According to DFT (r2SCAN), Ba1 Mo2 O9 Te1 [P21] has a powder d_eff of 3.28 pm/V, a largest second-harmonic generation d coefficient for all-parallel polarisations of 5.51 pm/V and a Miller's delta of 0.088 pm/V. At the DFT (r2SCAN) level, Ag2 Se1 Te3 Y2 [Cm] shows a powder d_eff of 28.1 pm/V, a largest second-harmonic generation d coefficient for all-parallel polarisations of 42.6 pm/V and a Miller's delta of 0.047 pm/V. According to DFT (r2SCAN), O12 P2 S1 Ta1 Y1 [Cc] has a powder d_eff of 1.32 pm/V, a largest second-harmonic generation d coefficient for all-parallel polarisations of 1.95 pm/V and a Miller's delta of 0.242 pm/V.